LiGaBr3 (P21/m) | r2SCAN+rVV10 | band gap pressure coefficient: 34.4 meV/GPa | computed hydrostatic deformation potential of the gap (dE_g/dlnV): -0.63 eV | computed derivative of the smallest direct gap with respect to ln V: -0.69 eV | incompressibility K: 18.2 GPa
Hf3ZrPt2 (P4mm) | r2SCAN | ⟨q<sub>Bader</sub>⟩(Pt): -1.82 e
Ba<sub>6</sub>SnGeO<sub>2</sub> (No. 225) | r2SCAN (remark: doubtful: the cell and its end members may not have kept one structure) | mixing enthalpy with respect to Pm-3m Ba<sub>3</sub>SnO and Pm-3m Ba<sub>3</sub>GeO: 2.793 meV atom⁻¹
RbIn<sub>5</sub>S<sub>8</sub> (No. 12), F<sub>S</sub>, Wyckoff site 4i, x = 0.33, y = 0, z = 0.02 | r2SCAN with HSE06 band edges (remark: further charges may be stable) | number of singly occupied orbitals in the +1 charge state: 0.00 | number of singly occupied orbitals in the 0 charge state: 1
cubic LaPb<sub>3</sub>(110) on top of cubic YNiSb(110) | r2SCAN+rVV10 | shortest nearest-neighbour distance across the interface: 2.57 Å | interface dipole: 0.35 eV
Sb3O2F5 (P2/c) | r2SCAN+rVV10 shifted to the HSE06 gap | long-wavelength index of refraction: 1.82 | clamped-ion dielectric permittivity ε(∞): 3.30 | refractive index at 589 nm: 1.85 | long-wavelength refractive-index anisotropy: 0.068 | birefringence (λ = 589 nm): 0.075 | Abbe number: 31
Zr3In (Pm-3m) | r2SCAN with the coupling to phonons | γ (r2SCAN): 8.92 mJ/(mol K²)
MoB<sub>3</sub> (No. 166) | r2SCAN | magnetic moment per atom: 0.0 μB per atom
Cu<sub>4</sub>Au<sub>5</sub>Zn (No. 123) | r2SCAN | DOS(E<sub>F</sub>): 0.28 per eV per atom
Ti<sub>4</sub>NiBi<sub>2</sub> (No. 140) | r2SCAN | shear modulus μ: 53 GPa
VCoSi (No. 216), (001) in-plane biaxial strain of +2.4% | PBEsol | frequency of the lowest Γ-point optical mode (negative values denote imaginary frequencies): 281.0 1/cm | mean κ<sub>lat</sub> (T = 300 K): 47.05 W/m-K | in-plane (⊥ c) lattice thermal conductivity at 300 K: 44.99 W/m-K | lattice thermal conductivity κ<sub>L</sub> along c at 300 K: 51.19 W/m-K | average lattice thermal conductivity of the isotopically pure crystal at 300 K: 47.78 W/m-K
YPt<sub>4</sub>Al (No. 123), nonmagnetic calculation | r2SCAN | computed bandgap: 0.0 eV